r2SCAN+rVV10 with HSE06 band edges run on AgIn2PSe2 [I-4m2], Cr at the In position (Cr_In) (remark: further charges may be stable) finished: number of singly occupied orbitals in the 0 charge state = 3
r2SCAN+U shifted to the HSE06 gap run on Ba2AcMoO6 [P21/c] finished: n(0) = 2.19, clamped-ion dielectric permittivity ε(∞) = 4.77, RI at 589 nm = 1.87, optical birefringence (λ → ∞) = 0.037, birefringence at a wavelength of 589 nm = 0.368, direct optical absorption onset E_onset at 1 μm⁻¹ = 1.85 eV
DFT-r2SCAN run on Mg3ZrIr4 [P4/mmm] finished: ωp = 6.19 eV, root mean square (RMS) electron velocity on the Fermi surface = 8.42 ×10⁵ m/s, ρ·λ = 11.3 ×10⁻¹⁶ Ω m², lowest Drude plasma frequency = 6.08 eV, largest principal value of ωp = 6.38 eV, resistivity–mean free path product along the best axis = 11.1 ×10⁻¹⁶ Ω m²
DFT-r2SCAN run on NiAuZn6 [C2/m] finished: ħω_p (intraband, unscreened) = 6.80 eV, lowest of the three principal unscreened plasma energies = 5.95 eV, lowest-energy plasmon = 12.16 eV, localized surface plasmon resonance quality factor −ε1/ε2 at 633 nm = 0.37, percentage of solar radiation absorbed by an opaque slab = 31 %, T_vis of a 10 nm film = 19 %
r2SCAN+rVV10 run on P63/mmc Ti3Al(10-10) on I4/mmm NbGa3(101) finished: W_sep = 3.87 J/m², shortest nearest-neighbour distance across the interface = 2.51 Å, ΔΦ (Ti3Al relative to NbGa3) = -0.96 eV
DFT (LDA) run on Pd3Ag2AuO6 [P2/m] finished: density of states within about 0.4 eV of the Fermi energy = 0.366 states/eV per atom
r2SCAN+U run on Na3Cr2MoO6 [C2/m] finished: spontaneous magnetization = 0.27 T
optB86b-vdW run on Cu5InTe [P4/mmm] finished: volume per atom = 16.0 Å3/atom
r2SCAN+rVV10 with HSE06 band edges run on Ba2ZnSb2 [Ibam], V on Zn's site, in the growth that favours it most finished: formation energy (charge +3, Fermi level at VBM) = 1.02 eV, formation energy (charge +2, Fermi level at VBM) = 0.49 eV, formation energy (charge +1, Fermi level at VBM) = 0.36 eV, formation energy (charge 0, Fermi level at VBM) = 0.85 eV, formation energy (charge -1, Fermi level at VBM) = 1.76 eV, formation energy (charge -2, Fermi level at VBM) = 2.97 eV
r2SCAN+rVV10 run on NiSi2(111) (fluorite structure) covered by Tl(0001) finished: W_sep = 1.26 J/m², work of adhesion (limited to the metal's work of cohesion) = 0.94 J/m², Young's contact angle = 0 degrees, separation between the metal and substrate slabs = 2.48 Å
r2SCAN with spin–orbit coupling run on CaScIO6 [P-31c] finished: spin splitting of the valence band = 0.00 meV, α (VB spin splitting) = 0.00 eV Å, spin-orbit-induced spin splitting in the conduction band = 0.00 meV, conduction-band spin-splitting coefficient α = 0.00 eV Å
DFT-r2SCAN run on Sc2NiS [Cmcm] finished: 400–700 nm absorption cross section per volume of a sphere in water in the small-particle limit = 22 μm²/μm³, 700–1350 nm absorption cross section per volume of a sphere in water in the small-particle limit = 7.6 μm²/μm³
DFT-r2SCAN run on pyrope (Mg3Al2Si3O12) finished: net magnetization = 0.00 μB per atom
DFT-HSE06 run on TlAsBr3 [C2/m] finished: calculated band-gap energy = 2.67 eV
DFT-r2SCAN run on ZnGeTeO6 [P-31c] finished: elastic constant C11 = 335 GPa, elastic constant C12 = 156 GPa, elastic constant C13 = 74.9 GPa, elastic constant C33 = 191 GPa, elastic constant C44 = 44.7 GPa, elastic constant C15 = -12.4 GPa
DFT-HSE06 run on Ga2GeO5 [P-1] finished: net magnetization = 0.00 μB per atom
DFT-r2SCAN run on Ag12TeO7 [R-3] finished: mean Bader atomic volume of silver = 17.3 Å^3, mean Bader atomic volume of tellurium = 8.7 Å^3, mean Bader atomic volume of oxygen = 11.2 Å^3
DFT-r2SCAN run on Ba2NiSn6 [P-3m1] finished: zz component of the Ba electric-field-gradient tensor in its principal axis system = 0.43 ×10²¹ V/m², asymmetry parameter η of the Ba EFG tensor = 0.00, absolute value of eQV_zz/h at the barium nucleus = 2.46 MHz, highest NQR transition frequency for Ba = 1.23 MHz, zz component of the Ni electric-field-gradient tensor in its principal axis system = -2.32 ×10²¹ V/m², asymmetry parameter η of the Ni EFG tensor = 0.00
r2SCAN+U run on Sr4Ta3VO12 [Im-3m] (remark: metallic, and in good metals electrons carry most of the heat) finished: Pugh's ductility index (B/G) = 1.79, longitudinal acoustic velocity = 6.44 km/s, transverse speed of sound = 3.64 km/s, average speed of sound = 4.05 km/s, characteristic Debye temperature Θ = 514 K, minimum lattice thermal conductivity = 1.4 W/mK
optB86b-vdW run on C9H5F3MoO3 [P1], at 2 GPa (remark: doubtful) finished: hole effective mass (harmonic mean over directions) = 7.683 mₑ
r2SCAN+rVV10 run on C14H16N6NiO4S2 [P-1] finished: dNN(C–S) = 1.63 Å, dNN(Ni–N) = 2.02 Å
DFT-r2SCAN run on La3Ni4Ga2 [C2/m] finished: elastic constant C46 = 1.5 GPa
vdW-DF3-opt1 run on Mo2Re2S7Te [Pm] finished: density of states within about 0.4 eV of the Fermi energy = 0.507 states/eV per atom
r2SCAN+rVV10 run on Y(SeH)Se [Pmn21] finished: CBM effective mass = 0.95 mₑ
DFT-r2SCAN run on Na2Tl5Ag3Mg2Hg2S14 [C222] finished: shear modulus of elasticity = 13 GPa, modulus of elasticity = 36 GPa
DFT-r2SCAN run on Al2PAsO8 [Cmmm] finished: volume per atom = 8.5 Å3/atom
DFT-r2SCAN run on MgPd2Au2 [C2/m] finished: ε1 at 633 nm = -6.4, ε2 at 633 nm = 15
DFT-r2SCAN run on Ru2NbAl [P4/mmm] finished: 4d orbital population per Ru atom (occupied states) = 7.4, Ru 4d-band center vs. EF (occupied states) = -2.98 eV, 4d orbital population per Nb atom (occupied states) = 4.0, Nb 4d-band center vs. EF (occupied states) = -3.67 eV, 3p orbital population per Al atom (occupied states) = 2.2, Al 3p-band center vs. EF (occupied states) = -3.73 eV
r2SCAN+rVV10 run on LaOI [P4/nmm] finished: CBM effective mass = 0.92 mₑ
DFT-r2SCAN run on YMg2Ag2 [P-3m1] finished: 4d-projected local density of states at the Fermi level per eV per yttrium atom = 1.22, 4d-projected local density of states at the Fermi level per eV per silver atom = 0.035
r2SCAN+rVV10 run on C8H14ClNO [P21] finished: mean Bader atomic volume of carbon = 10.4 Å^3, mean Bader atomic volume of hydrogen = 5.1 Å^3, mean Bader atomic volume of oxygen = 19.9 Å^3, mean Bader atomic volume of nitrogen = 13.8 Å^3, mean Bader atomic volume of chlorine = 34.3 Å^3
DFT-HSE06 run on GaSbAs (As fraction 0.244) [F-43m], randomly mixed alloy finished: calculated Eg (with SOC) = 0.63 eV, calculated Eg bowing factor = 1.08 eV